Compound  Space group  Theory  Remark  Result
Al2Cu3Y  P6/mmm  LDA  -  volume of the conventional unit cell 90.24 Å³; number of atoms in the cell 6
NbTa2TiC2  Pm  r2SCAN+rVV10  -  unit cell volume 81.51 Å³; number of atoms in the cell 6
GeBi2Te4  R-3m  GFN1-xTB (tight binding)  -  volume of the unit cell (hexagonal axes, 21 atoms) 590.7 Å³
Mo2RuNb2  I4/mmm  GGA-PBEsol  -  cell volume 158.2 Å³; number of atoms in the cell 10
Ti2TaAl5  Pmmm  PET-OMAD-S (machine-learned potential)  -  unit-cell volume (Z = 1) 125.6 Å³
germanium monosulfide (GeS)  R3m  LDA  -  volume of the unit cell (hexagonal axes) 111.9 Å³; number of atoms in the cell 6
ZnLi6Br8  Fm-3m  r²SCAN  -  volume of the unit cell (Z = 4) 1308 Å³; volume per atom 21.80 Å³
Cu8Ag2TaY  R3m  GGA-PBE  -  unit cell volume (hexagonal axes, Z = 3) 523.0 Å³
ScTiNi14  P4/mmm  r²SCAN  -  volume of the conventional unit cell (Z = 1) 179.7 Å³; volume per atom 11.23 Å³
Ni2PtFe  F222  GGA-PBEsol  -  volume of the unit cell (16 atoms) 190.6 Å³; volume per atom 11.91 Å³
Sr3RuFe2Se9  P-3m1  GGA-PBEsol  doubtful  volume of the unit cell (Z = 1) 343.1 Å³; volume per atom 22.87 Å³
Rb2Na2HfS4  C222  PET-OMat-S (machine-learned potential)  -  conventional cell volume (18 atoms) 609.0 Å³; volume per atom 33.83 Å³
Mn2CdTl3Cl9  P-3m1  r2SCAN+U+rVV10  -  volume of the conventional unit cell (Z = 1) 384.4 Å³; volume per atom 25.63 Å³
GaSc6S4  Cmcm  r2SCAN+rVV10  -  cell volume V 821.9 Å³; number of atoms in the cell 44
Sn2FeHf4  I4/mcm  r²SCAN  -  volume of the unit cell (Z = 4) 614.9 Å³; volume per atom 21.96 Å³
TlAsS2  Cc  r²SCAN  -  cell volume (Z = 4) 460.8 Å³
As3PO2S3  P21/m  r2SCAN+D4  -  cell volume V (Z = 2) 387.0 Å³
Zn6AgBa  P4/mmm  GGA-PBEsol  -  cell volume V 158.7 Å³; number of atoms in the cell 8
ZrSnO4  C2/c  PET-OMAD-S (machine-learned potential)  -  volume of the unit cell (24 atoms) 273.4 Å³
selenium (Se)  C2/c  r2SCAN+D3(BJ)  doubtful: it relaxed to a cell whose proportions differ from the given one's by over 8%  volume of the unit cell (8 atoms) 232.9 Å³
Rb3Bi2P3O12  C2/c  r²SCAN  -  conventional cell volume (80 atoms) 1315 Å³
CaVZnF6  P312  HSE  -  unit-cell volume (Z = 1) 121.1 Å³; volume per atom 13.45 Å³
SrPd2H3  Immm  GGA-PBEsol  -  volume of the unit cell 138.6 Å³; number of formula units Z 2; volume per atom 11.55 Å³
BiInSSe2  P3m1  rev-vdW-DF2  -  unit cell volume (Z = 1) 132.6 Å³
Ru2Fe  I4/mmm  GAM  -  volume of the unit cell 80.24 Å³; number of formula units Z 2
Co2Pt2NiAl5  Amm2  HSE  -  volume of the unit cell 258.6 Å³; number of atoms in the cell 20; volume per atom 12.93 Å³
SrHF  F-43m  GGA-PBE  -  unit cell volume (Z = 4) 202.5 Å³; volume per atom 16.88 Å³
AlBNP  P-6m2  PBE+D3(BJ)  -  volume of the unit cell (4 atoms) 56.11 Å³
K  Cmcm  r²SCAN  -  unit cell volume (8 atoms) 614.2 Å³
GaHgAsS  Pmn21  r2SCAN+rVV10  -  unit cell volume (Z = 2) 190.3 Å³
CaZn3S2Se2  R3m  MS0  -  volume of the unit cell (hexagonal axes) 571.0 Å³; number of formula units Z 3; volume per atom 23.79 Å³
TiZrMg2O6  R3  GGA-PBEsol  -  unit-cell volume (hexagonal axes) 323.5 Å³; number of formula units Z 3